Ge4 Mg1 Ru1 (I4/mcm, no. 140) by DFT-r2SCAN → D(EF) 0.13 per eV per atom
Bi1 I5 Sr4 (C2/m, no. 12), Fe_Sr defect, site 4i at 0.5 0 0.76 by r2SCAN+rVV10 with HSE06 band edges → full width at half maximum of the emission band at 300 K for hole capture at charge -1 0.32 eV
Ta4C3N (Pm-3m), dilute S solute by DFT-r2SCAN (remark: it replaces N; with a chemical potential of -1.7 eV for the replaced atom) → ΔH_sol (elemental solute reference) 0.78 eV
Cl1 P5 Sr8 (I4̄, no. 82) by r2SCAN+rVV10 shifted to the HSE06 gap → long-wavelength index of refraction 2.62, high-frequency dielectric constant 6.86, n at 589 nm 3.05, double refraction at long wavelengths 0.050, birefringence at 589 nm 0.135, absorption threshold for vertical transitions at α = 1 μm⁻¹ 2.29 eV
Bi1 I6 Nd1 (C2, no. 5) by r2SCAN+rVV10 shifted to the HSE06 gap → RI (λ = 589 nm, ⊥ ab plane) 2.44, refractive index nb at 589 nm 2.49, refractive index na at 589 nm 2.49
Ho1 Rh1 Sn1 (P6̄2m, no. 189) by DFT-r2SCAN → compression modulus 119 GPa
Cu2 Mn1 Se4 Si1 (I4̄2m, no. 121), -0.8% biaxial strain in the (001) plane by SevenNet-0 (machine-learned potential) → lowest q = 0 optical phonon frequency ν_opt (minus sign if imaginary) 51.46 cm-1
Al1 Hf1 Zr6 (P6̄m2, no. 187) by DFT-r2SCAN (remark: without LO-TO splitting) → top zone-centre optical mode 239 cm-1
Ga1 O12 Ru2 Sr6 (C2/m, no. 12), at 600 K by DFT-r2SCAN → 50% quantile of the κL-weighted phonon frequency distribution for a 100 nm grain size 67 cm-1, 90% quantile of the κL-weighted phonon frequency distribution for a 100 nm grain size 248 cm-1
Cs3 H8 Nb1 (Cm, no. 8) by DFT-r2SCAN → m*h,b 4.1 m₀, effective mass of holes along c* 6.5 m₀, hole effective mass along the a axis 39 m₀
F6 Li1 P1 Rb2 (Fm3̄m, no. 225) by DFT-PBEsol → formation energy per atom -2.49 eV per atom
Bi15 O48 Sr1 Ti12 (P1, no. 1) by DFT-r2SCAN → conduction-band effective mass 3.90 m₀
Gd4 N5 U1 (I4/m, no. 87) by DFT-r2SCAN → Fermi-level density of states g(EF) in the presence of SOC 0.30 per eV per atom
NaNdSe2 (R-3m) by DFT-r2SCAN (remark: doubtful: the cell isn't fully relaxed) → formation energy per atom -1.98 eV per atom
Bi4 Sb3 Te1 (P3̄m1, no. 164) by r2SCAN+rVV10 → volume per atom 33.6 Å³/atom
Au4 Mg2 Y3 (Amm2, no. 38) by DFT-r2SCAN → resistivity × MFP, worst axis 22.4 ×10⁻¹⁶ Ω m²
P2₁/c LaVO₄(001)/Pnma CaH₂(100) by r2SCAN+rVV10 → ideal work of separation (W_sep) 1.07 J m⁻², d_min (film–substrate) 2.26 Å, interface dipole (ID) 0.00102 eV
Sn2PbSi (P-6m2), -2% uniaxial strain along [0001] by DFT (LDA) (remark: doubtful) → average DOS within approximately ±0.2 eV of the Fermi level 0.186 states/eV per atom
Cr1 Li1 O4 V1 (Imma, no. 74) by DFT-HSE06 → largest magnitude of the magnetisation integrated over one Cr-centred atomic sphere 2.43 μ_B, largest magnitude of the magnetisation integrated over one V-centred atomic sphere 0.79 μ_B
Pm-3m BaZrO3(100) on P63mc BeO(10-10) by r2SCAN+rVV10 → ideal work of separation (W_sep) 1.91 J m⁻², d_min (film–substrate) 1.67 Å, interface dipole (ID) -0.525 eV
Ca1 Hf1 O6 Sc2 (R3, no. 146) by DFT-r2SCAN → theoretical VBM–CBM gap 5.07 eV
Ca2Ti6O11N2 (Cm) by r2SCAN shifted to the HSE06 gap → long-wavelength index of refraction 2.25, high-frequency dielectric constant 5.06, n at 589 nm 2.34, double refraction at long wavelengths 0.186, birefringence at 589 nm 0.229, Abbe value 17
Hf4Co2Cu (R-3m) by MACE-MPA-0 (machine-learned potential) → C44 56.65 GPa, Poisson's ratio (Voigt–Reuss–Hill average) 0.346, longitudinal acoustic velocity (polycrystalline average) 3.853 km/s, transverse acoustic velocity vT in polycrystalline form 1.871 km/s, Debye characteristic temperature from elastic data 240.2 K
Ac1 Ca2 I4 P1 (P3m1, no. 156), site: Ca by r2SCAN+U ΔSCF, scaled to measurement → predicted lowest Ce³⁺ 4f → 5d excitation energy 2.41 eV
MnSn(BO3)2 (R-3), (10-14) surface, ending in O over O and MnSnB2O2 by r2SCAN+U → on-site magnetic moment μ of the outermost Mn atoms 4.11 μ_B
Bi12 F5 O16 (P1̄, no. 2) by DFT-r2SCAN → energy above hull (E_hull) 44 meV atom⁻¹, cohesive energy 3.87 eV per atom, D_calc 9.05 g/cm^3, E_form (SOC) -1.355 eV per atom
V1 Zn2 (Cmcm, no. 63) by DFT-r2SCAN → theoretical VBM–CBM gap 0.00 eV
Al5 C3 N1 (P6₃mc, no. 186), N_Al defect, site 2b at 1/3 2/3 0.89 by DFT-HSE06 (remark: further charges may be stable) → acceptor ionization energy (0/-) 1.41 eV, charge-state transition level (0/-) under the CBM 0.22 eV, charge-state transition level (-/2-) referenced to the VBM 1.52 eV, charge-state transition level (-/2-) under the CBM 0.10 eV
Bi1 F6 O2 P1 (P1̄, no. 2), on the lattice of SbPO2F6 by SevenNet-l3i5+D3(BJ) (machine-learned potential) (remark: without LO-TO splitting) → top zone-centre optical mode 1114 cm-1
Al1 Cu1 Pd1 Zr1 (F4̄3m, no. 216) by DFT-r2SCAN → ⟨V_Bader⟩(Zr) 13.4 Å³, ⟨V_Bader⟩(Pd) 22.5 Å³, ⟨V_Bader⟩(Cu) 16.3 Å³, ⟨V_Bader⟩(Al) 11.0 Å³
Fe1 Ni3 Zr2 (R3̄m, no. 166) by DFT-r2SCAN → Im ε_inter at ħω = 0.5 eV 85, Im ε_inter at ħω = 0.75 eV 62, Im ε_inter at ħω = 1 eV 50, Im ε_inter at ħω = 1.25 eV 40, Im ε_inter at ħω = 1.5 eV 35, Im ε_inter at ħω = 2 eV 27
As4 Rh3 Sr2 (P4mm, no. 99) by DFT-r2SCAN → volume per atom 20.3 Å³/atom